DFT results

At the HSEsol+SOC level, orthorhombic MgHgBeS₃ (magnesium mercury beryllium sulfide) [Imm2, #44] (-3% (001) biaxial strain) shows a calculated direct band gap of 2.553 eV, an energy difference ΔE with respect to the unstrained lattice of 9.513 meV atom⁻¹ and an average in-plane stress (σ_xx + σ_yy)/2 (tensile > 0) of -2.629 GPa.

At the GGA-PBEsol level, trigonal Cs₂PdTeO₆ [P3̄m1, #164] shows a calculated direct band gap of 2.409 eV.